Na2 S5 Si2 (Cmcm, #63), wavelength: 355, thickness: 2000, diameter: 80, bias: 5, gap: HSE06, bands: semilocal, hole mobility: 0.8
functional: HSE06, without spin-orbit coupling
remark: with an input set by hand
calculated band gap energy E_g of the photodiode material: 4.50 eV

spinel zinc gallate (Fd3̄m, #227), wavelength: 266, thickness: 1200, diameter: 40, bias: 3, gap: HSE06, bands: semilocal
functional: HSE06, with r²SCAN's spin-orbit correction
calculated band gap energy E_g of the photodiode material: 4.40 eV

Ge3 N2 O3 (Cmc2₁, #36), wavelength: 248, thickness: 2000, diameter: 50, bias: 3, gap: HSE06, bands: semilocal
functional: HSE06, with r²SCAN's spin-orbit correction
calculated band gap energy E_g of the photodiode material: 3.55 eV